First-principles data

We ran r2SCAN on KLiFe2O4 (Ama2) and found that its net magnetic moment is 0.00 μB/formula unit.
We ran r2SCAN on thorium titanium nitride (ThTi₆N₂) (No. 12) (remark: the magnetic order is undecided) and found that its net magnetic moment is 0.51 μB/formula unit.
We ran TPSS on intermetallic CoFe (No. 2) (remark: another spin order may be lower) and found that its net magnetic moment is 4.40 μB/formula unit.
When red mercury(II) iodide is calculated with r²SCAN+D4, the net magnetic moment is 0.00 μB/formula unit.
When vanadium molybdenum sulfide (V₂MoS₆) (No. 187) is calculated with LDA (remark: another spin order may be lower), the net magnetic moment is 0.88 μB/formula unit.
When szmikite (MnSO₄·H₂O) is calculated with r²SCAN+U, the net magnetic moment is 0.00 μB/formula unit.
When TiCo2Sn (P4/mmm) is calculated with PBEsol (remark: other calculations of this phase find no net moment), the net magnetic moment is 1.42 μB/formula unit.
We ran r2SCAN on Na₂TcO₄F (No. 141) and found that its net magnetic moment is 0.00 μB/formula unit.